According to r2SCAN meta-GGA, Ba4Lu6O13 (Iba2) has an εs of 17.1. At the r2SCAN meta-GGA level, NaGaSTe (Cc, no. 9) shows an εs of 9.5. According to r2SCAN meta-GGA, ordered Rb₀.₅Na₀.₅TlBr₀.₅Cl₁.₅ (Pm, no. 6) has an εs of 11.0. According to r2SCAN meta-GGA, ZrO(SeO₃) (Pnma, no. 62) has an εs of 12.9. At the r²SCAN+U and HSE06 level, MgCoF6 (R-3) shows an εs of 5.3. According to r²SCAN and HSE06, PuH₂CP₂O₆ (C2/m, no. 12) has an εs of 8.2. According to r²SCAN and r²SCAN+rVV10, ordered MoTe₀.₅Se₁.₅ (P3m1, no. 156) has an εs of 14.4. At the r²SCAN and r²SCAN+rVV10 level, ordered Sn₀.₂₅Ge₀.₇₅Se (Pm, no. 6) shows an εs of 22.7. At the r2SCAN meta-GGA level, Sc2InAuO6 (P-1) shows an εs of 15.6. At the r²SCAN and r²SCAN+rVV10 level, K₄PdP₂S₈ (P1̄, no. 2) shows an εs of 7.1. At the DFT (PBEsol) level, Ca₄PoTe₃ (Pm3̄m, no. 221) shows an εs of 12.8. According to r2SCAN meta-GGA, wurtzite-derived MgGeN₂ has an εs of 8.7.